Calculated properties

## La<sub>3</sub>TaO<sub>7</sub>(100)/SrBi<sub>2</sub>Ta<sub>2</sub>O<sub>9</sub>(100) heterointerface
r²SCAN+rVV10 with HSE06 band edges results
hole barrier from the film into the substrate: 1.12 eV
electron barrier from the substrate into the film: 2.31 eV

## intermetallic LaNi<sub>4</sub>Co (Cmmm)
r2SCAN results
formation energy: -0.2 eV per atom
measured: LaNi4Co (CaCu5 type, P6/mmm): formation enthalpy -147.3 kJ/mol, or -0.2544 eV/atom (298 K)

## Nb<sub>2</sub>SiTe<sub>4</sub> (P2<sub>1</sub>/c), (001) face, 2 Te termination above Nb<sub>2</sub>Si
r²SCAN+rVV10 results
work of cleavage: 21.9 meV/Å^2
half the trace of the surface stress tensor (tensile positive): 0.1 N/m

## ordered Mg<sub>0.5</sub>Zn<sub>0.25</sub>Hg<sub>0.25</sub>Se (Cm)
r2SCAN results
calculated band gap E<sub>g</sub>: 1.5 eV

## CsYP2Se5S2 (C2)
HSE06 results
calculated direct gap E<sub>g</sub>^dir: 2.36 eV
calculated E<sub>g</sub>^SOC: 2.35 eV

## Ti<sub>3</sub>AlC(100) on hexagonal Si<sub>3</sub>N<sub>4</sub>(10-10)
r²SCAN+rVV10 with HSE06 band edges results
remark: this method failed a lab check: a barrier's change between two metals on one substrate
n-type Schottky barrier height: 3.24 eV
p-type Schottky barrier height: 2.55 eV

## intermetallic SrLa<sub>2</sub>Zn<sub>3</sub> (P4/mmm)
r2SCAN results
interband ε<sub>2</sub> at 3 eV: 6.8
interband ε<sub>2</sub> at 5 eV: 5.1

## trigonal La<sub>2</sub>O<sub>3</sub>(01-11) on a BaCu<sub>2</sub>S<sub>2</sub>(101) substrate
r²SCAN+rVV10 results
work of separation (WoS): 1.14 J/m2
shortest film–substrate distance: 2.10 Å
potential step due to the interface dipole: -1.47 eV

## Lu<sub>3</sub>HfN<sub>4</sub> (lutetium hafnium nitride) (Pm-3m)
PBEsol results
formation energy: -1.9 eV per atom

## chalcopyrite GaAlAs2 (I-42d), interstitial As
r²SCAN with HSE06 band edges results
transition level ε(1+/0) measured from the VBM: 0.79 eV
transition level ε(1+/0) measured down from the CBM: 1.29 eV
transition level ε(0/1-) measured from the VBM: 0.86 eV
transition level ε(0/1-) measured down from the CBM: 1.21 eV

## ordered In<sub>0.75</sub>Al<sub>0.25</sub>P (P-43m), Al-site Cu (CuAl)
the study of a defect (r²SCAN, against HSE06's band edges, with one trapped carrier's self-interaction removed) results
defect formation energy at mid-gap under the most favorable growth conditions: 1.26 eV

## BiIn<sub>3</sub>S<sub>6</sub> (bismuth indium sulfide) (P2<sub>1</sub>/m)
r²SCAN+rVV10 shifted to the HSE06 gap results
long-wavelength refractive index: 2.90
high-frequency relative permittivity: 8.42
589 nm refractive index: 3.25
long-wavelength birefringence: 0.145
double refraction for 589 nm light: 0.156
photon energy at which the direct absorption coefficient reaches 1 μm⁻¹: 2.53 eV

## Zn2NF (Pna21)
r2SCAN results
remark: signs depend on the cell's orientation
electrooptic constant r<sub>51</sub>: -1.44 pm/V
electrooptic constant r<sub>13</sub>: 1.07 pm/V
electrooptic constant r<sub>23</sub>: 0.75 pm/V
electrooptic constant r<sub>42</sub>: -0.65 pm/V
electrooptic constant r<sub>33</sub>: 0.07 pm/V

## LiLuPdGe (lithium lutetium palladium germanide) (F-43m)
HSE06 results
unit-cell edge length a: 6.415 Å
mass per unit volume: 9.081 g/cm^3
mean nearest-neighbour (NN) spacing: 2.778 Å
mean bond length at the Ge site for 8-fold coordination: 2.778 Å

## intermetallic HoNiAl (P-62m)
r2SCAN results
superconducting critical temperature T<sub>c</sub> at μ* = 0.10 without 4f magnetic moments: 2.8 K
superconducting critical temperature T<sub>c</sub> at μ* = 0.16 without 4f magnetic moments: 1.1 K

## CrW<sub>2</sub>Se<sub>2</sub>S<sub>4</sub> (R3m)
r²SCAN+rVV10 results
Pugh's ratio B/G: 1.50
speed of longitudinal sound waves: 3.78 km/s
sound velocity v<sub>T</sub> (shear mode): 2.25 km/s
Debye-averaged speed of sound: 2.49 km/s
Θ<sub>D</sub>: 279 K
κ<sub>L</sub>,min: 0.65 W/mK